When Bi2MgSe4 [P4122] is calculated with r²SCAN, the binding energy of a hydrogen-like donor is 1.6 meV, the orbital radius of a hydrogen-like donor is 63.1 Å, the binding energy of a hydrogen-like acceptor is 3.0 meV, the orbital radius of a hydrogen-like acceptor is 34.9 Å and the static permittivity that screens a point charge is 69.2.
We ran r²SCAN on Cd3SiAs2S2 [P-4m2] and found that its binding energy of a hydrogen-like donor is 11.2 meV, its orbital radius of a hydrogen-like donor is 54.4 Å and its static permittivity that screens a point charge is 11.8.